Q: What does HSE06 give for BaZn2Al2Ga3 (Cm) (remark: doubtful: it includes the strain energy of another functional's geometry)?
A: The ΔE_mix vs. Immm BaZn2Al5 and Immm BaZn2Ga5 is -6.176 meV atom⁻¹.